Simulation summary

* Ba₁₇Ca₁₂ [I-43m]: r²SCAN energy above the convex hull 18 meV/atom, cohesive energy 2.04 eV per atom, density of states at the Fermi energy 0.85 per eV per atom, unenhanced Sommerfeld coefficient γ 58.3 mJ/(mol K²), calculated density 2.78 g/cm³
* LaSc4Cu5 [P4/mmm]: r²SCAN energy above the convex hull 23 meV/atom, cohesive energy 4.18 eV per atom, density of states at the Fermi energy 0.64 per eV per atom, unenhanced Sommerfeld coefficient γ 15.0 mJ/(mol K²), calculated density 5.83 g/cm³
* K₃Mn₂InCl₉ [P-3m1]: r2SCAN+U+rVV10 energy above the convex hull 90 meV/atom, density of states at the Fermi energy 0.12 per eV per atom, unenhanced Sommerfeld coefficient γ 4.2 mJ/(mol K²), calculated density 2.75 g/cm³
* BaZnGe [P63/mmc]: r²SCAN energy above the convex hull 0.0 meV/atom, cohesive energy 3.06 eV per atom, density of states at the Fermi energy 0.20 per eV per atom, unenhanced Sommerfeld coefficient γ 1.44 mJ/(mol K²), calculated density 5.53 g/cm³
* CaZnPb [P6₃mc]: r²SCAN energy above the convex hull 0.0 meV/atom, cohesive energy 2.62 eV per atom, density of states at the Fermi energy 0.10 per eV per atom, unenhanced Sommerfeld coefficient γ 0.72 mJ/(mol K²), calculated density 6.98 g/cm³, ΔHf (incl. SOC) -0.503 eV per atom
* Tl₄TeSe₄ [C2/m]: r2SCAN+rVV10 energy above the convex hull 0.0 meV/atom, cohesive energy 2.86 eV per atom, density of states at the Fermi energy 0.007 per eV per atom, unenhanced Sommerfeld coefficient γ 0.144 mJ/(mol K²), calculated density 8.01 g/cm³, ΔHf (incl. SOC) -0.281 eV per atom
* Mg₄Pd₂GaAl [P-6m2]: r²SCAN energy above the convex hull 23 meV/atom, cohesive energy 3.19 eV per atom, density of states at the Fermi energy 0.28 per eV per atom, unenhanced Sommerfeld coefficient γ 5.28 mJ/(mol K²), calculated density 4.69 g/cm³
* Ca₃Pd₂Zn₂As₄ [P-3m1]: r²SCAN energy above the convex hull 22 meV/atom, cohesive energy 3.56 eV per atom, density of states at the Fermi energy 0.36 per eV per atom, unenhanced Sommerfeld coefficient γ 9.2 mJ/(mol K²), calculated density 5.43 g/cm³